ScPdAs (space group #11) by r²SCAN → worst-axis resistivity scaling figure of merit ρ_0 × λ 234 ×10⁻¹⁶ Ω m²
Y2V4Al3C3 (space group C2/c) by r²SCAN → worst-axis resistivity scaling figure of merit ρ_0 × λ 30.6 ×10⁻¹⁶ Ω m²
Co3CrN4 (space group #121) by r²SCAN → worst-axis resistivity scaling figure of merit ρ_0 × λ 40.6 ×10⁻¹⁶ Ω m², transport spin polarisation 41 %
Sr3NiIr2O9 (space group #164) by r²SCAN+U → worst-axis resistivity scaling figure of merit ρ_0 × λ 114 ×10⁻¹⁶ Ω m², transport spin polarisation -100 %
Tl3MnSn2Te6 (space group #12) by r²SCAN+rVV10 → worst-axis resistivity scaling figure of merit ρ_0 × λ 34.5 ×10⁻¹⁶ Ω m², transport spin polarisation 31 %
MnNi3Al2 (space group P-3m1) by r²SCAN → worst-axis resistivity scaling figure of merit ρ_0 × λ 17.2 ×10⁻¹⁶ Ω m²
Ca3Ag3P (space group #63) by r²SCAN → worst-axis resistivity scaling figure of merit ρ_0 × λ 174 ×10⁻¹⁶ Ω m²
Sc3Ni4Si4 (space group #71) by r²SCAN → worst-axis resistivity scaling figure of merit ρ_0 × λ 32.7 ×10⁻¹⁶ Ω m², transport spin polarisation 18 %
Sc2Pd2Ga3 (space group C2/m) by r²SCAN → worst-axis resistivity scaling figure of merit ρ_0 × λ 27.0 ×10⁻¹⁶ Ω m²
Zr2Ti2GaC3 (space group #194) by r²SCAN → worst-axis resistivity scaling figure of merit ρ_0 × λ 79.1 ×10⁻¹⁶ Ω m²
SrLaAgSi3 (space group #69) by r²SCAN → worst-axis resistivity scaling figure of merit ρ_0 × λ 46.8 ×10⁻¹⁶ Ω m²
Ba3La2YTe6 (space group #12) by r²SCAN+rVV10 → worst-axis resistivity scaling figure of merit ρ_0 × λ 27.7 ×10⁻¹⁶ Ω m²
FeRh4Ga3 (space group #123) by r²SCAN → worst-axis resistivity scaling figure of merit ρ_0 × λ 46.2 ×10⁻¹⁶ Ω m²
RuPt2 (space group Immm) by r²SCAN → worst-axis resistivity scaling figure of merit ρ_0 × λ 6.18 ×10⁻¹⁶ Ω m², transport spin polarisation 27 %
Hf5In2C3 (space group #166) by r²SCAN → worst-axis resistivity scaling figure of merit ρ_0 × λ 135 ×10⁻¹⁶ Ω m²
CaLaBi (space group #139) by r²SCAN+rVV10 → worst-axis resistivity scaling figure of merit ρ_0 × λ 226 ×10⁻¹⁶ Ω m²
Nb13Rh3 (space group #38) by r²SCAN → worst-axis resistivity scaling figure of merit ρ_0 × λ 12.4 ×10⁻¹⁶ Ω m²
YHfIr (space group #62) by r²SCAN → worst-axis resistivity scaling figure of merit ρ_0 × λ 28.0 ×10⁻¹⁶ Ω m²
VAl8 (space group #139) by r²SCAN → worst-axis resistivity scaling figure of merit ρ_0 × λ 19.3 ×10⁻¹⁶ Ω m²
Sc6C3Se2 (space group C2/m) by r²SCAN → worst-axis resistivity scaling figure of merit ρ_0 × λ 46.6 ×10⁻¹⁶ Ω m², transport spin polarisation 13 %
FeGa2TeO8 (space group #65) by r²SCAN+U → worst-axis resistivity scaling figure of merit ρ_0 × λ 219 ×10⁻¹⁶ Ω m²
Tb2CdGe2 (space group #127) by r²SCAN → worst-axis resistivity scaling figure of merit ρ_0 × λ 40.8 ×10⁻¹⁶ Ω m²
Hf2ZrSn (space group P4/mmm) by r²SCAN → worst-axis resistivity scaling figure of merit ρ_0 × λ 14.6 ×10⁻¹⁶ Ω m²
NdPdGe2 (space group Cmcm) by r²SCAN → worst-axis resistivity scaling figure of merit ρ_0 × λ 29.9 ×10⁻¹⁶ Ω m²
Na3NpV2Se6 (space group #12) by r²SCAN → worst-axis resistivity scaling figure of merit ρ_0 × λ 192 ×10⁻¹⁶ Ω m², transport spin polarisation 100 %
CaScAg6 (space group #12) by r²SCAN → worst-axis resistivity scaling figure of merit ρ_0 × λ 18.2 ×10⁻¹⁶ Ω m²
Y3ThP4 (space group #65) by r²SCAN → worst-axis resistivity scaling figure of merit ρ_0 × λ 27.7 ×10⁻¹⁶ Ω m²
Ca2ZnRhO5 (space group #36) by r²SCAN → worst-axis resistivity scaling figure of merit ρ_0 × λ 825 ×10⁻¹⁶ Ω m², transport spin polarisation -100 %
Ba2Ag6Ga3 (space group #189) by r²SCAN → worst-axis resistivity scaling figure of merit ρ_0 × λ 19.7 ×10⁻¹⁶ Ω m²
Pd5PtAu6 (space group #71) by r²SCAN → worst-axis resistivity scaling figure of merit ρ_0 × λ 12.1 ×10⁻¹⁶ Ω m²
Ti2PdPt (space group #65) by r²SCAN → worst-axis resistivity scaling figure of merit ρ_0 × λ 11.0 ×10⁻¹⁶ Ω m²
Sc11Mg9Rh4 (space group #65) by r²SCAN → worst-axis resistivity scaling figure of merit ρ_0 × λ 27.9 ×10⁻¹⁶ Ω m², transport spin polarisation -6 %